Crystal	Symmetry	Case	Method	Result
Ca2AsSb2	Immm, orthorhombic	-	MACE-MPA-0 (machine-learned potential)	lowest zone-center optical phonon frequency (negative if imaginary) 63.16 cm-1
Hf4Au4InGa3	P-43m	at 4 GPa	PET-OMAD-S (machine-learned potential)	lowest zone-center optical phonon frequency (negative if imaginary) 81.38 cm-1
SrRu2Sn3	Cmcm, orthorhombic	-	DFT (r2SCAN)	average Bader charge of Sr 1.35 e; average Bader charge of Ru -0.77 e; average Bader charge of Sn 0.06 e
Ta2SiTe4	P2_1/c, monoclinic	-	r2SCAN+rVV10 shifted to the HSE06 gap	computed blueshift of the absorption onset from the bandgap 0.35 eV; direct optical absorption onset E_onset at 10 μm⁻¹ 0.74 eV; direct-transition absorption coefficient α(589 nm) 26 per μm; limiting efficiency of a 0.5-micrometre-thick solar cell based on the direct absorption spectrum 3.9 %